| Formula | Symmetry | System | Theory | Remark | Result |
|---|---|---|---|---|---|
| Si | - | complex of interstitial silicon and aluminum on a lattice site (Siᵢ–Al(Si)) | r²SCAN | Al_Si–Si_i(+1) has rearranged away from the named sites | association energy (Al(Si) (q = -1) + Siᵢ (q = +2) -> (Al(Si)–Siᵢ) (q = +1), positive = bound) 1.88 eV |
| RbLiMoO₄ | No. 159 | - | r²SCAN | - | formation enthalpy -2.35 eV per atom |
| Ti₂VZnC | No. 123 | - | r²SCAN | - | size of the V NMR quadrupolar coupling C_Q 16.4 MHz; highest V NQR frequency 3.51 MHz; principal EFG component V_zz at the Zn site 0.55 ×10²¹ V/m²; quadrupole asymmetry parameter for zinc 0.48; size of the Zn NMR quadrupolar coupling C_Q 1.62 MHz; highest Zn NQR frequency 0.467 MHz |
| AgZn₂InPo₄ | No. 82 | - | r²SCAN | - | volumetric mass density 7.18 g/cm3; E_coh per atom 2.36 eV per atom; density of states at the Fermi energy 0.003 per eV per atom |